DFT results

According to r2SCAN, Hf2N4ScY (Imma, #74) has an unscreened Drude plasma frequency ħω_p of 6.05 eV, a smallest eigenvalue of the unscreened plasma frequency tensor of 5.90 eV, a lowest-energy plasmon of 2.50 eV, a width of the transparent region above the plasmon frequency of 0.52 eV, a Q_LSP (−ε′/ε″) at 633 nm of 6.0 and a solar absorptivity of the opaque material of 26 %.
At the r2SCAN level, BaMg2Y (P4/mmm, #123) shows an unscreened Drude plasma frequency ħω_p of 3.22 eV, a smallest eigenvalue of the unscreened plasma frequency tensor of 2.57 eV, a lowest-energy plasmon of 9.50 eV, a Q_LSP (−ε′/ε″) at 633 nm of 0.25, a solar absorptivity of the opaque material of 43 % and a visible light transmittance of a 10 nm film of 35 %.
According to r2SCAN, Pd8Bi2S (Immm) has an unscreened Drude plasma frequency ħω_p of 3.39 eV, a smallest eigenvalue of the unscreened plasma frequency tensor of 2.46 eV, a Q_LSP (−ε′/ε″) at 633 nm of 0.25, a solar absorptivity of the opaque material of 41 %, a visible light transmittance of a 10 nm film of 26 % and a width of the hyperbolic region of 0.00 eV.
According to r2SCAN, Nb2WMo (F-43m) has an unscreened Drude plasma frequency ħω_p of 8.08 eV, a lowest-energy plasmon of 11.28 eV, a Q_LSP (−ε′/ε″) at 633 nm of 0.12, a solar absorptivity of the opaque material of 32 %, a visible light transmittance of a 10 nm film of 17 % and an average interband ε₂ between 800 and 2500 nm of 30.
According to r2SCAN, Ag2AlInY4 (R-3m, #166) has an unscreened Drude plasma frequency ħω_p of 2.75 eV, a lowest-energy plasmon of 5.02 eV, a Q_LSP (−ε′/ε″) at 633 nm of 0.08, a solar absorptivity of the opaque material of 48 %, a visible light transmittance of a 10 nm film of 32 % and a width of the hyperbolic region of 0.00 eV.
At the r2SCAN level, Fe2PdPt (Cmmm) shows an unscreened Drude plasma frequency ħω_p of 6.36 eV, a smallest eigenvalue of the unscreened plasma frequency tensor of 6.04 eV, a Q_LSP (−ε′/ε″) at 633 nm of 0.15, a solar absorptivity of the opaque material of 36 %, a visible light transmittance of a 10 nm film of 18 % and a width of the hyperbolic region of 0.00 eV.
According to r²SCAN+rVV10, Au2Bi5Ca4 (P2/m, #10) has an unscreened Drude plasma frequency ħω_p of 5.29 eV, a smallest eigenvalue of the unscreened plasma frequency tensor of 3.02 eV, a lowest-energy plasmon of 11.77 eV, a Q_LSP (−ε′/ε″) at 633 nm of 0.59, a solar absorptivity of the opaque material of 31 % and a visible light transmittance of a 10 nm film of 33 %.
At the r2SCAN level, Sr3Ag4Si4 (Immm) shows an unscreened Drude plasma frequency ħω_p of 4.07 eV, a smallest eigenvalue of the unscreened plasma frequency tensor of 3.81 eV, a lowest-energy plasmon of 12.56 eV, a Q_LSP (−ε′/ε″) at 633 nm of 0.08, a solar absorptivity of the opaque material of 47 % and a visible light transmittance of a 10 nm film of 48 %.
At the r2SCAN level, LaMg4Pd2 (P42/mnm, #136) shows an unscreened Drude plasma frequency ħω_p of 4.03 eV, a smallest eigenvalue of the unscreened plasma frequency tensor of 3.54 eV, a lowest-energy plasmon of 10.44 eV, a Q_LSP (−ε′/ε″) at 633 nm of 0.54, a solar absorptivity of the opaque material of 33 % and a visible light transmittance of a 10 nm film of 30 %.
According to r2SCAN, Cu4Ge4Sc3 (Immm, #71) has an unscreened Drude plasma frequency ħω_p of 3.13 eV, a smallest eigenvalue of the unscreened plasma frequency tensor of 2.37 eV, a lowest-energy plasmon of 16.28 eV, a solar absorptivity of the opaque material of 49 %, a visible light transmittance of a 10 nm film of 21 % and a width of the hyperbolic region of 0.00 eV.
According to r2SCAN, Au5CuZn6 (Immm, #71) has an unscreened Drude plasma frequency ħω_p of 8.40 eV, a smallest eigenvalue of the unscreened plasma frequency tensor of 8.17 eV, a lowest-energy plasmon of 11.70 eV, a Q_LSP (−ε′/ε″) at 633 nm of 1.2, a solar absorptivity of the opaque material of 19 % and a visible light transmittance of a 10 nm film of 31 %.
According to r2SCAN, AlRu3Y2 (P63/mmc, #194) has an unscreened Drude plasma frequency ħω_p of 3.56 eV, a smallest eigenvalue of the unscreened plasma frequency tensor of 3.09 eV, a lowest-energy plasmon of 14.90 eV, a Q_LSP (−ε′/ε″) at 633 nm of 0.13, a solar absorptivity of the opaque material of 37 % and a visible light transmittance of a 10 nm film of 19 %.